Crystal	Symmetry	System	Theory	Remark	Result	expt.
Co2YSi2	I4/mmm	-	r2SCAN meta-GGA	-	slope of ω(P) for the highest-energy phonon 5.8 cm-1/GPa; Grüneisen parameter of the highest-frequency mode 2.21; minimum mode Grüneisen parameter for frequencies at or above 50 cm-1 1.13; bulk modulus of elasticity 156 GPa	-
FeMnNbHf	F-43m	-	r2SCAN meta-GGA	-	400–700 nm absorption cross section per volume of a sphere in water in the small-particle limit 7.8 μm²/μm³; 700–1350 nm absorption cross section per volume of a sphere in water in the small-particle limit 3.8 μm²/μm³	-
Zn4Ag5Ta	P4/mmm	-	r2SCAN meta-GGA	-	D_calc 10.26 g/cm³; average nearest-neighbor distance 2.768 Å; lattice parameter a 2.875 Å; lattice constant c 19.22 Å; mean bond length between the Ag site and its 12 nearest neighbours 2.824 Å	-
KIn(SeO4)2	R-3	-	r2SCAN meta-GGA	-	conduction-band effective mass 0.56 mₑ	-
NiZrGe	Pnma	-	r2SCAN meta-GGA	-	400–700 nm absorption cross section per volume of a sphere in water in the small-particle limit 13 μm²/μm³; 700–1350 nm absorption cross section per volume of a sphere in water in the small-particle limit 4.3 μm²/μm³	-
C10H10N4S	P-1	-	r2SCAN+rVV10	-	conduction-band effective mass 2.80 mₑ	-
PdCu3Zn4	I4/mmm	(100) surface	r2SCAN meta-GGA	-	E_vac − EF 4.61 eV	-
Pd2Ba2SiGe5	Amm2	under +3.6% shear between [010] and [100]	r2SCAN meta-GGA	-	lowest optical-branch frequency at the BZ center (negative for an imaginary mode) 79.00 cm^-1	-
C10H24Mn2O14	P-1	-	r2SCAN+rVV10	-	nearest-neighbour bond length d(H–O) 0.99 Å; nearest-neighbour bond length d(H–C) 1.09 Å; nearest-neighbour bond length d(C–O) 1.25 Å; nearest-neighbour bond length d(Mn–O) 2.09 Å	-
chalcopyrite MgSiN2	I-42d	hole carriers	HSE06+SOC	-	highest power factor normalised by the relaxation time at 300 K 29 ×10¹⁰ W/(m K² s); highest power factor normalised by the relaxation time at 600 K 56 ×10¹⁰ W/(m K² s); highest power factor normalised by the relaxation time at 900 K 67 ×10¹⁰ W/(m K² s)	-
TiZn2/InAs(110) Schottky contact	-	-	r2SCAN meta-GGA	-	interface energy per unit area 0.57 J/m²	-
TiHfO4	P212121	-	r2SCAN meta-GGA	-	cell volume per atom 11.9 A^3/atom	-
Pd3CrTe8	C2/m	-	r2SCAN+rVV10	-	cell volume per atom 25.0 A^3/atom	-
LiPO3	P21/c	-	r2SCAN meta-GGA	-	formation enthalpy -2.46 eV per atom	LiPO3 (monoclinic, P2/c): formation enthalpy = -1254.8 kJ/mol (298 K)
Dy5Ge3C	P63/mcm	-	r2SCAN meta-GGA	-	400–700 nm absorption cross section per volume of a sphere in water in the small-particle limit 15 μm²/μm³; 700–1350 nm absorption cross section per volume of a sphere in water in the small-particle limit 6.4 μm²/μm³	-
Co3Mn2Ge	P-3m1	-	r2SCAN meta-GGA	metallic, and in good metals electrons carry most of the heat	κe at 300 K (Wiedemann–Franz, PBEsol) 24 W m-1 K-1; B/G 1.80; vl 6.47 km s⁻¹; S-wave velocity VS 3.65 km s⁻¹; Debye-averaged speed of sound 4.06 km s⁻¹; Debye characteristic temperature 536 K; minimum lattice thermal conductivity 1.5 W m-1 K-1	-